Compound; Space group; System; Theory; Result; measured
Sc3Pd7Si4; C2/m; -; r2SCAN meta-GGA; "permittivity at 633 nm (ε1) 1.7; permittivity at 633 nm (ε2) 20"; -
TlBiMn2O6; R3; -; r²SCAN+U; volume 12 Å³ per atom; -
ordered Sb2Se0.75S2.25; P-1; point defect Se_Sb, crystallographic site 2i, (x, y, z) = (0.36, 0.17, 0.47); DD-RSH-CAM; "transition level above valence band (+1/-1) 0.55 eV; transition level below conduction band (+1/-1) 1.11 eV"; -
LiCaSi2; Pnma; -; r2SCAN meta-GGA; "colour CIELAB (L*) 66; colour CIELAB (a*) -4; colour CIELAB (b*) -2; colour CIELAB (C*) 4"; -
Ta2IrPtGaGe; R3m; -; r2SCAN meta-GGA; bulk modulus 204 GPa; -
Pd3Zn; Pm-3m; +0.75% (001) biaxial strain; r2SCAN meta-GGA; lowest optical phonon at the zone centre (negative if imaginary) 128.2 cm⁻¹; -
Li3Mn4O8; C2/m; -; r²SCAN+U; net magnetic moment 0.1 μB per atom; -
FeNiRh4Al2; P4/mmm; -; r2SCAN meta-GGA; "nearest neighbours (Fe–Rh) 2.57 Å; nearest neighbours (Ni–Rh) 2.57 Å; nearest neighbours (Rh–Al) 2.57 Å"; -
Ba2Zr6PCl17; I4/m; -; r²SCAN+rVV10; "energy above hull 45 meV/atom; cohesive energy 4.81 eV/atom; density 3.69 g/cm³"; -
Ag2ZnSnS4; I-42m; -; PET-OMAD-S (machine-learned potential); volume 22 Å³ per atom; -
PtS; P4_2/mmc; -; PBE+D3; "lattice constant a 3.473 Å; lattice constant c 6.114 Å"; a = 3.469, c = 6.109 Å (tetragonal, B17)
Gd2FeCoSi2; P-4m2; -; r2SCAN meta-GGA; "states at the Fermi level per eV per atom of its element (Gd 5d) 0.86; states at the Fermi level per eV per atom of its element (Gd 4f) 0.034; states at the Fermi level per eV per atom of its element (Fe 3d) 1.04; states at the Fermi level per eV per atom of its element (Co 3d) 0.46; states at the Fermi level per eV per atom of its element (Si 3p) 0.23"; -